When BiSbTe3 [P3m1] is calculated with r²SCAN+rVV10, the net moment is 0.00 μB/formula unit.
We ran DFT (r2SCAN) on LaNi₂H₇ [Amm2, orthorhombic] and found that its magnetic moment is 0.00 μB/formula unit.
When AgMnAlTe₃ [Cm, monoclinic] is calculated with TM (remark: not the ground state), the total magnetic moment is 5.00 μB/formula unit.
When CdAl2GeN4 [Cmc21] is calculated with DFT (r2SCAN), the magnetic moment is 0.00 μB per formula unit.
We ran DFT (r2SCAN) on LiSnSb [F-43m, cubic] and found that its total spin moment per formula unit is 0.00 μB.
When Bi₂Pt₂AuTe₄ [Pbca, orthorhombic] is calculated with r²SCAN+D4, the total spin moment per formula unit is 0.00 μB.
We ran r²SCAN+U+rVV10 on MgV3O6 [P1] and found that its magnetic moment is 0.00 μB/formula unit.
When Ca2IrCu [R3m] is calculated with r²SCAN+rVV10, the total magnetic moment per formula unit is 0.00 μB.